DFT results

Eu3AuO6 [#2]
functional: r²SCAN
net spin moment: 1.8 μB/atom

Rh4Pd2In2C [#123]
functional: r²SCAN
shortest Rh–C distance: 1.98 Å
shortest Pd–In distance: 2.79 Å

K2Ni(NO3)4 [#9]
functional: r2SCAN+U
site-projected magnetic moment of Ni: 1.70 μ_B

RbEuZrF7 [#63]
functional: r²SCAN
density of states effective mass for electrons: 11 mₑ
effective density of states in the conduction band at 300 K: 9.1e+20 cm^-3
energy of the next same-spin conduction band above the lowest conduction band: 0.00 eV
energy of the opposite-spin conduction band minimum above the CBM: 0.10 eV
hole density-of-states effective mass: 36 mₑ
NV (300 K): 5.5e+21 cm^-3

Y4Te2SeS4 [#12]
functional: r2SCAN+rVV10
energy above the convex hull: 11 meV per atom
cohesive energy Ec: 5.45 eV atom⁻¹
calculated density: 4.66 g/cc
formation energy per atom including spin-orbit coupling: -2.053 eV atom⁻¹

CeGdOs2P2O2 [#99]
functional: r²SCAN
E_f: -2.0 eV atom⁻¹

TiNbAu [#11]
functional: r²SCAN
net spin moment: 0.0 μB/atom

Cs4PtTe [P4/mmm]
functional: r2SCAN shifted to the HSE06 gap
index of refraction at 589 nm for light polarized perpendicular to the c-axis: 2.27
RI at 589 nm (along c): 2.26